First-principles data

r2SCAN run on BaNaB5O9 (P21/c) finished: elastic constant C46 = 4.9 GPa
r2SCAN run on In5PtCa3 (P-62m) finished: elastic constant C11 = 90.5 GPa, elastic constant C12 = 28.2 GPa, elastic constant C13 = 43.3 GPa, elastic constant C33 = 59.7 GPa, elastic constant C44 = 49.7 GPa